A15 Nb3In was studied in DFT (r2SCAN), where its cell volume (Z = 2) equals 149.3 Å³.
Pb3Zr2TiO9 in P3m1 was studied in r2SCAN+rVV10, where its cell volume (15 atoms) equals 206.5 Å³.
Within DFT (PBEsol), IrCu in P4/mmm is found to have a cell volume of 25.71 Å³ and a number of atoms in the cell of 2.
CuIn in P-6m2 was studied in DFT (PBEsol), where its cell volume equals 34.22 Å³ and its number of formula units Z equals 1.
TiNbSiC in P-6m2 was studied in DFT (PBEsol), where its cell volume equals 104.6 Å³ and its number of formula units Z equals 2.
Within PET-OMat-S (machine-learned potential), MgW in Cmmm is found to have a cell volume of 68.44 Å³, a number of formula units Z of 2 and a volume per atom of 17.11 Å³.
Within r2SCAN+rVV10, Ho2CdSb4 in P-4m2 is found to have a cell volume (Z = 1) of 191.7 Å³ and a volume per atom of 27.38 Å³.
Sr4SnRuO8 in P4/mmm was studied in DFT (r2SCAN), where its cell volume equals 199.8 Å³ and its number of atoms in the cell equals 14.
BaSn5 in P6/mmm was studied in HSE06+D3, where its cell volume (Z = 1) equals 166.3 Å³ and its volume per atom equals 27.71 Å³.
Within DFT (r2SCAN), Sc2SnSe3S in Cm is found to have a cell volume of 363.2 Å³ and a number of formula units Z of 2.
Within DFT (PBEsol), LiSrAs in P-6m2 is found to have a cell volume (Z = 1) of 70.59 Å³.
Mo3TlTe3 in P6_3/m was studied in DFT (PBEsol), where its cell volume equals 350.7 Å³ and its number of formula units Z equals 2.